Task: estimate the HSE06 result for SmYbS₃ (Cmcm, orthorhombic) (remark: 4f levels left out).
Answer: theoretical bandgap 1.62 eV

Q: What does r2SCAN give for TaCuSi (Imma)?
A: The ε″ (interband, 3 eV) is 16 and the ε″ (interband, 5 eV) is 10.

Q: What does PBEsol give for SrCaF₂ (R3̄m, rhombohedral)?
A: The min. optical phonon freq. at Γ (imag. as negative) is 114.5 cm-1.

Task: estimate the r²SCAN+rVV10 result for C₇H₇N₁₃O₇ (P1̄, triclinic).
Answer: 2p orbital population per C atom (occupied states) 2.2, DOS-weighted average of E − E_VBM over occupied C 2p states -5.78 eV, 1s orbital population per H atom (occupied states) 0.4, DOS-weighted average of E − E_VBM over occupied H 1s states -8.16 eV, 2p orbital population per O atom (occupied states) 4.5 and DOS-weighted average of E − E_VBM over occupied O 2p states -3.37 eV

Task: estimate the LDA result for Pb₂CdSnTe₄ (R3̄m, rhombohedral).
Answer: min. optical phonon freq. at Γ (imag. as negative) 42.88 cm-1

Task: estimate the r2SCAN result for Y₃Zr₇Ir₄ (C2/m, monoclinic).
Answer: avg. Im ε_inter for λ from 800 to 2500 nm 39

Q: What does G₀W₀@r²SCAN (with r²SCAN's spin-orbit coupling added) give for Cs2PbGe (C2)?
A: The theoretical G0W0+SOC direct band gap is 1.69 eV and the theoretical direct QP gap minus fundamental QP gap (G_0W_0, SOC included) is 0.05 eV.

Task: estimate the r2SCAN result for Sr3Pt7Sn2 (R-3m).
Answer: Drude plasma energy ħΩ_p 3.76 eV, root-mean-square Fermi velocity 5.87 ×10⁵ m/s, resistivity–mean free path product (ρλ) 21.6 ×10⁻¹⁶ Ω m², minimum unscreened plasma frequency 2.52 eV, maximum plasma frequency 5.44 eV and ρλ product along the best axis 11.1 ×10⁻¹⁶ Ω m²

Task: estimate the r2SCAN result for Zn₅Te₄Se (Imm2, orthorhombic).
Answer: electronic dielectric permittivity ε_el (r2SCAN meta-GGA) 7.61

Task: estimate the r2SCAN result for Ni3Pt (I4/mmm).
Answer: magnetic moment at the Pt site 0.35 μ_B

Q: What does optB88-vdW give for L21 Fe₂VSn (remark: in its own antiferromagnetic order)?
A: The total magnetic moment per atom is 0.00 Bohr magnetons per atom.

Task: estimate the r2SCAN result for Sr₅(BO₃)₃Cl (C222₁, orthorhombic).
Answer: electron Fröhlich coupling constant 3.16, electron polaron stabilization energy 158 meV, electron polaron effective mass 1.1 m_0, Fröhlich polaron coupling constant for holes 8.36 and average LO phonon energy 48 meV

Task: estimate the r²SCAN+rVV10 with HSE06 band edges result for nitrogen on the selenium site (NSe) in CuAlSnSe₄ (I4̄, tetragonal) (defect formation energy minimized over growth conditions) (remark: further charges may be stable).
Answer: formation energy for E_F in the middle of the band gap 2.75 eV

Task: estimate the SevenNet-l3i5 (machine-learned potential) result for a neutral sulfur-site vacancy (VS) (next to 2 Mo and 1 Ta) in a sheet of TaMo₂S₆ (27-atom supercell, referenced to the pure elements).
Answer: defect formation enthalpy ΔH_f 2.16 eV

Q: What does r2SCAN give for SrPt2Zn9 (I41/amd)?
A: The ε″ (interband, 3 eV) is 12 and the ε″ (interband, 5 eV) is 4.9.

Q: What does MS-B86bl give for Mo₂CuC (P6₃/mmc, hexagonal) (in the Nb₂CuC lattice)?
A: The DOS near E_F (about ±0.2 eV) is 0.551 states/eV per atom.

Q: What does r²SCAN+SOC give for RaCu₂O₂ (I4₁/amd, tetragonal)?
A: The SOC-induced valence-band spin splitting is 0.00 meV, the valence-band linear Rashba/Dresselhaus spin-splitting coefficient is 0.00 eV Å, the conduction-band spin splitting is 0.00 meV and the spin-splitting coefficient α_CB is 0.00 eV Å.

Task: estimate the r2SCAN result for MgIrTlH₆ (P312, trigonal).
Answer: zz component of the H electric-field-gradient tensor in its principal axis system 1.23 ×10²¹ V/m², quadrupole asymmetry parameter for hydrogen 0.30, magnitude of C_Q(H) 0.085 MHz and maximum hydrogen nuclear quadrupole resonance (NQR) frequency 0.070 MHz

Q: What does PET-OMat-S (machine-learned potential) give for Rh₂CuNi₃ (Cmmm, orthorhombic)?
A: The min. optical phonon freq. at Γ (imag. as negative) is -75.70 cm-1.

Task: estimate the r²SCAN with HSE06 band edges result for the palladium antimonide/silicon (111) contact (remark: this method failed its lab check).
Answer: Schottky barrier to the conduction band 0.54 eV and Schottky barrier to the valence band 0.58 eV

Task: estimate the r2SCAN result for LaPd₃Se₄ (Pm3̄n, cubic).
Answer: bulk modulus B_0 92 GPa

Q: What does r2SCAN give for Au₂HgSiSe₂Te₂ (Fmm2, orthorhombic)?
A: The crystal density is 7.599 g/cc, the ⟨d_NN⟩ is 2.505 Å, the lattice parameter a is 8.783 Å, the cell parameter along the b axis is 8.815 Å, the length of lattice vector c is 11.69 Å and the mean distance between the gold site and the 4 closest atoms is 2.664 Å.

Task: estimate the r²SCAN0 result for antimony on the phosphorus site (SbP) (site 6 of 8) in BaP₁₀ (Cmc2₁, orthorhombic) (sublattice concentration 1/60).
Answer: theoretical largest energy gap near the Fermi level 2.599 eV and theoretical energy separation between the highest filled and lowest empty states 2.599 eV

Task: estimate the r2SCAN result for YbMgB24C4 (Imm2).
Answer: crystal density 3.78 g/cc and cohesive energy E_c 6.33 eV atom⁻¹

Q: What does r2SCAN give for PuPd₅ (Cmmm, orthorhombic)?
A: The Fermi-level density of states g(E_F) in the presence of SOC is 0.42 per eV per atom.

Q: What does r2SCAN give for Sc₃RuPd₂Ge₃ (Amm2, orthorhombic)?
A: The 3d orbital population per Sc atom (occupied states) is 1.8, the centroid of the occupied Sc 3d PDOS (E_F = 0) is -2.10 eV, the 4d orbital population per Ru atom (occupied states) is 7.5, the centroid of the occupied Ru 4d PDOS (E_F = 0) is -2.26 eV, the 4d orbital population per Pd atom (occupied states) is 9.2 and the centroid of the occupied Pd 4d PDOS (E_F = 0) is -3.65 eV.

Q: What does r²SCAN+rVV10 and r²SCAN give for CuC3NH4I (P-1)?
A: The electron Fröhlich coupling constant is 2.44, the electron polaron stabilization energy is 43 meV, the Fröhlich polaron coupling constant for holes is 1.74, the binding energy of the hole polaron is 31 meV, the m* (hole polaron) is 3.7 m_0 and the average LO phonon energy is 17 meV.

Q: What does r2SCAN give for La₂Rh₃PdGa₄ (P4̄m2, tetragonal)?
A: The avg. Im ε_inter for λ from 800 to 2500 nm is 44.

Task: estimate the r²SCAN+rVV10 result for BiCuP2Se6 (R-3).
Answer: crystal density 5.33 g/cc, energy above the lowest-energy combination of other phases 6 meV atom⁻¹ and cohesive energy E_c 3.22 eV atom⁻¹

Q: What does r²SCAN with HSE06 band edges give for a sulfur-on-zinc antisite (SZn) in MgZn₂S₃ (Imm2, orthorhombic)?
A: The full width at half maximum of the emission band at 300 K for hole capture at charge -1 is 0.48 eV.

Task: estimate the r²SCAN+SOC result for MgVRh₂ (Fm3̄m, cubic).
Answer: magneto-crystalline anisotropy energy density K_MCA -0.87 MJ/m³ and anisotropy energy E_ani -0.31 meV per magnetic atom

Q: What does r2SCAN give for SrTa₄S₈ (C2/m, monoclinic) (remark: elastically unstable)?
A: The elastic modulus c46 is 0.0 GPa.